DFT results

Formula; Space group; Method; Remark; Result
Cu(HSeO3)2; P21/c; r²SCAN; -; CBM effective mass 16.00 m₀
amorphous Mo72Ni16Nb12; -; r²SCAN; "a learned potential made the glass; some cells are partly ordered; this method failed its lab check"; total thermal conductivity (T = 600 K) 14.3 W/mK